MgFe$_{2}$PdO$_{6}$ [R3], at 600 kelvin by r2SCAN+U -> lattice thermal conductivity (k$_{L}$) 6.2 W/m·K, isotopically pure κ$_{ph}$ 6.2 W/m·K, lattice thermal conductivity including grain-boundary scattering (100 nm grains) 4.4 W/m·K, lattice heat diffusivity 1.7 mm²/s, isochoric volumetric heat capacity 3.71 MJ/(m³ K), heat-capacity-weighted phonon–phonon linewidth in per cent of frequency 3.0
Ag2ScAlSe4 [Pmn21], at 300 K by r2SCAN+rVV10 -> lattice contribution to the thermal conductivity parallel to a 0.49 W/m·K, κ$_{lat}$ (b axis) 0.29 W/m·K, phonon thermal conductivity parallel to c 0.42 W/m·K
YH$_{2}$Br [P$\bar{3}$m1], at 300 kelvin by r2SCAN+rVV10 -> lattice contribution to the thermal conductivity parallel to a 13 W/m·K, κ$_{lat}$ (b axis) 13 W/m·K, phonon thermal conductivity parallel to c 1.8 W/m·K
CsAuO [I4/mmm], at 300 kelvin by r2SCAN+rVV10 -> lattice contribution to the thermal conductivity parallel to a 1.4 W/m·K, κ$_{lat}$ (b axis) 1.4 W/m·K, phonon thermal conductivity parallel to c 1.8 W/m·K